Task: estimate the r2SCAN meta-GGA result for Mg₂PdAg [Fm-3m, cubic].
Answer: density of states at the Fermi level 0.32 per eV per atom